DFT results

r2SCAN predicts that V2TiSrO8 (space group C2/m, #12) has a volume of the conventional unit cell of 345.9 Å³, a number of atoms in the cell of 24 and a volume per atom of 14.41 Å³. r2SCAN predicts that Cd2Au (space group P6_3/mmc, #194) has a volume of the conventional unit cell of 118.2 Å³ and a number of formula units Z of 2. PBE predicts that Gd3BO3S3 (space group P-1, #2) has a volume of the conventional unit cell (Z = 2) of 343.2 Å³. HSE06 gives Ni2P (dinickel phosphide) (space group P-62m, #189) a volume of the conventional unit cell (Z = 3) of 96.57 Å³.